Calculated properties

C-type scandia, vacancy on the O sublattice; hybrid DFT (HSE06) (remark: shallow levels aren't counted); highest stable charge state q_max 2 e; min. stable charge state -1 e
Sc2TiNi4Si4 in Immm; DFT (r2SCAN); ΔE_f -0.8 eV/atom